DFT results

Formula	Symmetry	Theory	Energy above hull (E_hull) [meV per atom]	Cohesion energy [eV per atom]	Electronic density of states at the Fermi level N(EF) [per eV per atom]	Band-structure Sommerfeld coefficient γ_band [mJ/(mol K²)]	ρ [g/cm3]	E_form (SOC) [eV per atom]
Pd2SnSr2	Fdd2	r2SCAN meta-GGA	0.0	3.80	0.09	1.05	6.49	-0.783